With r²SCAN+U, we obtain for K2MnTeO6 [P-6m2] a density of 4.50 g/cm³ and an energy above competing phases of 42 meV/atom. With r²SCAN+rVV10, we obtain for Rb7Au3W2O8 [P-3m1, #164] a density of 5.62 g/cm³, an energy above competing phases of 80 meV/atom and a cohesive energy of 4.52 eV/atom. Calculations on Ca4Cu7P5 [R3m, #160] with DFT-r2SCAN yield a density of 4.70 g/cm³, an energy above competing phases of 24 meV/atom, a cohesive energy of 4.04 eV/atom and a states at Fermi level of 0.20 per eV per atom. Calculations on YMgGa [Pnma, #62] with DFT-PBE yield a density of 4.40 g/cm³, an energy above competing phases of 37 meV/atom, a cohesive energy of 3.25 eV/atom and a states at Fermi level of 0.47 per eV per atom. Calculations on Ca3Ga2P4 [Pnnm, #58] with DFT-r2SCAN yield a density of 3.21 g/cm³, an energy above competing phases of -7 meV/atom and a cohesive energy of 3.88 eV/atom. As measured, Ca3Ga2P4 (monoclinic, C2/c) has a density of 3.174 g/cm³ (single crystal, 200 K, X-ray density). Calculations on Zn5Ga [Cmmm, #65] with DFT-r2SCAN yield a density of 7.39 g/cm³, an energy above competing phases of 48 meV/atom, a cohesive energy of 1.64 eV/atom and a states at Fermi level of 0.29 per eV per atom. With DFT-r2SCAN, we obtain for caesium auride (CsAu) [P-62m, #189] a density of 6.47 g/cm³ and a cohesive energy of 2.34 eV/atom. When CsAu (CsCl type, Pm-3m) is measured, the density is 7.065 g/cm³. Calculations on ordered RbIn0.5Ga0.5F3 [Fm-3m, #225] with DFT-r2SCAN yield a density of 4.36 g/cm³, an energy above competing phases of 59 meV/atom and a cohesive energy of 3.97 eV/atom.